Simulation summary

Q: What does r2SCAN meta-GGA give for orthorhombic BaSrCaMg [Pmm2] (superlattice with 3/3 periodicity)?
A: The electronic DOS in a window of about ±0.4 eV centered on the Fermi energy is 1.080 states/eV per atom.

Q: What does perturbation theory (r²SCAN) give for monoclinic K2MoO4 (potassium orthomolybdate) [C2/m]?
A: The ε∞ (AMSET input) is 2.6.

Q: What does HSE06 hybrid DFT give for monoclinic MgZn3S2Te2 [Cm]?
A: The calculated energy band gap is 1.39 eV.

Q: What does r2SCAN meta-GGA give for a dilute Ge impurity in tetragonal CoGa3 [P4_2/mnm] (remark: it replaces Ga)?
A: The enthalpy of solution at saturation is 0.50 eV and the solute relaxation volume is -0.1 Å³ per solute atom.

Task: estimate the r²SCAN+rVV10 result for trigonal Ra3Sb2S8 [P-3m1].
Answer: Sb 5s PDOS per atom integrated over occupied states 1.3, antimony 5s band centre (filled states only, valence band top at zero) -10.73 eV, Sb 5p PDOS per atom integrated over occupied states 2.5, S 3p PDOS per atom integrated over occupied states 4.9 and sulfur 3p band centre (filled states only, valence band top at zero) -1.71 eV

Task: estimate the r2SCAN meta-GGA result for hexagonal Ba3CeRu2O9 [P6_3/mmc].
Answer: in-plane (ab) hole effective mass 4.2 m0

Task: estimate the r2SCAN meta-GGA result for orthorhombic ScPt2In2 [Pmmn].
Answer: Fermi-level DOS projected onto Sc 3d orbitals (per eV per Sc atom) 0.60, Fermi-level DOS projected onto Pt 5d orbitals (per eV per Pt atom) 0.24, Fermi-level DOS projected onto In 5s orbitals (per eV per In atom) 0.052 and Fermi-level DOS projected onto In 5p orbitals (per eV per In atom) 0.44

Q: What does r²SCAN+rVV10 shifted to the HSE06 gap give for monoclinic Rb3TlPu2Se6 [C2/m]?
A: The RI (long-wavelength limit) is 2.89, the electronic dielectric constant is 8.37, the n(589 nm) is 2.39, the optical anisotropy Δn in the long-wavelength limit is 0.792, the optical anisotropy Δn (589 nm) is 0.499 and the direct optical absorption onset E_onset at 1 μm⁻¹ is 0.66 eV.

Task: estimate the HSE06 hybrid DFT result for monoclinic NaCu2SiS2F3 [P2].
Answer: magnetic moment 0.00 μ_B/atom

Task: estimate the HSE06 hybrid DFT result for rhombohedral YbAl2As2O7 [R32].
Answer: calculated minimum direct energy gap 2.28 eV, bandgap calculated with spin–orbit coupling (SOC) 1.64 eV and calculated lowest direct energy gap with spin–orbit effects 1.64 eV

Q: What does r2SCAN meta-GGA give for rhombohedral Ba2SrSbO6 [R-3]?
A: The O-site Vzz is 4.01 ×10²¹ V/m², the (Vxx − Vyy)/Vzz at the O site is 0.41, the size of the O NMR quadrupolar coupling CQ is 2.48 MHz and the highest ν_NQR(O) is 0.721 MHz.

Task: estimate the r²SCAN+rVV10 result for rhombohedral CaEuTe2 [R-3m].
Answer: Ca-site Vzz 0.09 ×10²¹ V/m², (Vxx − Vyy)/Vzz at the Ca site 0.00, size of the Ca NMR quadrupolar coupling CQ 0.089 MHz, highest ν_NQR(Ca) 0.019 MHz, Eu-site Vzz -0.39 ×10²¹ V/m² and (Vxx − Vyy)/Vzz at the Eu site 0.00